According to r2SCAN, ZnBe$_2$S$_3$ [P6$_1$] has a magnetic moment of 0.00 μB/formula unit.
According to vdW-DF3-opt2, InGeSe [R$\bar{3}$m] has a magnetic moment of 0.00 μB/formula unit.
According to r2SCAN, TaPdPt2 [Pmmn] has a magnetic moment of 0.00 μB/formula unit.
At the r2SCAN level, Fe$_2$AlB$_2$ MAB phase shows a magnetic moment of 2.98 μB/formula unit.
According to r2SCAN, AgSe$_2$ [Pnnm] has a magnetic moment of 0.00 μB/formula unit.
At the r²SCAN+rVV10 level, Nb$_4$As$_3$ [Cmcm] shows a magnetic moment of 0.00 μB/formula unit.
At the r²SCAN+rVV10 level, InPa3O8 [R-3m] shows a magnetic moment of 0.00 μB/formula unit.
At the rSCAN level, B2 CoFe [Pm-3m] shows a magnetic moment of 4.81 μB/formula unit.